First-principles data

orthorhombic Hf2Au8Al [Immm] by r²SCAN -> lightness in the CIE L*a*b* color space 80, a* value -3, yellowness (b*) 3, CIELAB chroma 4
cubic La4Si3 [I-43d] by r²SCAN -> lightness in the CIE L*a*b* color space 73, a* value -1, yellowness (b*) 0.00, CIELAB chroma 1
cubic Zn8As5P [F-43m] by r²SCAN -> lightness in the CIE L*a*b* color space 63, a* value -4, yellowness (b*) -9, CIELAB chroma 9
monoclinic CuGa2Al [P21/m] by r²SCAN -> lightness in the CIE L*a*b* color space 89, a* value 0.00, yellowness (b*) -1, CIELAB chroma 1
ZrInSn2 [P4/mmm] by r²SCAN -> lightness in the CIE L*a*b* color space 84, a* value 0.00, yellowness (b*) 7, CIELAB chroma 7
orthorhombic YAg5Zn7 [Imm2] by r²SCAN -> lightness in the CIE L*a*b* color space 88, a* value 2, yellowness (b*) 13, CIELAB chroma 13
hexagonal Zr3GeN2 [P63/mmc] by r²SCAN -> lightness in the CIE L*a*b* color space 86, a* value -1, yellowness (b*) 6, CIELAB chroma 6
tetragonal Sc2FeCu [P4/mmm] by r²SCAN -> lightness in the CIE L*a*b* color space 73, a* value 0.00, yellowness (b*) 5, CIELAB chroma 5
tetragonal La2Pt3AuSi4 [P-4m2] by r²SCAN -> lightness in the CIE L*a*b* color space 73, a* value -1, yellowness (b*) 3, CIELAB chroma 3
tetragonal Ta2Nb5Al [I4/mmm] by r²SCAN -> lightness in the CIE L*a*b* color space 83, a* value 3, yellowness (b*) 12, CIELAB chroma 12
monoclinic ZrNbTe3 [C2/m] by r2SCAN+rVV10 -> lightness in the CIE L*a*b* color space 72, a* value 0.00, yellowness (b*) 0.00, CIELAB chroma 0.00
tetragonal Ta4GeB [P4/mcc] by r²SCAN -> lightness in the CIE L*a*b* color space 78, a* value 0.00, yellowness (b*) 3, CIELAB chroma 3
tetragonal ZrCu2Al2 [P4/nmm] by r²SCAN -> lightness in the CIE L*a*b* color space 73, a* value 1, yellowness (b*) 0.00, CIELAB chroma 1
orthorhombic La2Pt3Zn [Fmmm] by r²SCAN -> lightness in the CIE L*a*b* color space 73, a* value 1, yellowness (b*) -2, CIELAB chroma 3
tetragonal Sc6InSn [P4/mmm] by r²SCAN -> lightness in the CIE L*a*b* color space 75, a* value 0.00, yellowness (b*) 9, CIELAB chroma 9
orthorhombic LaYCuSi3 [Fmmm] by r²SCAN -> lightness in the CIE L*a*b* color space 74, a* value 8, yellowness (b*) 3, CIELAB chroma 9
monoclinic Ca2Rh2Zn3Ga [Cm] by r²SCAN -> lightness in the CIE L*a*b* color space 81, a* value 1, yellowness (b*) 1, CIELAB chroma 1
tetragonal ZrPt2Ag [I4/mmm] by r²SCAN -> lightness in the CIE L*a*b* color space 79, a* value -2, yellowness (b*) -1, CIELAB chroma 2
AuSiTe [Pnma] by r2SCAN+rVV10 -> lightness in the CIE L*a*b* color space 68, a* value 4, yellowness (b*) 2, CIELAB chroma 5
monoclinic Ca2MgAu2In3 [Cm] by r²SCAN -> lightness in the CIE L*a*b* color space 81, a* value -1, yellowness (b*) -2, CIELAB chroma 3
monoclinic Ag3Au2Bi2 [C2/m] by r²SCAN -> lightness in the CIE L*a*b* color space 85, a* value 0.00, yellowness (b*) 3, CIELAB chroma 3
α-Ti2Be17 by r²SCAN -> lightness in the CIE L*a*b* color space 76, a* value 0.00, yellowness (b*) 2, CIELAB chroma 2
SrRh4Ga6 [P-6m2] by r²SCAN -> lightness in the CIE L*a*b* color space 82, a* value 2, yellowness (b*) 3, CIELAB chroma 3
Ti2RhIr [Cmmm] by r²SCAN -> lightness in the CIE L*a*b* color space 77, a* value 3, yellowness (b*) 0.00, CIELAB chroma 3